{"formula": "zinc indium aluminum oxide (Zn₃InAlO₆)", "sg": "R3m, no. 160", "xc": "an optimally tuned hybrid (PBE-based, with a spin-orbit correction)", "calculated excess of the least direct gap over the band gap, by the optimally tuned hybrid [eV]": 0.00}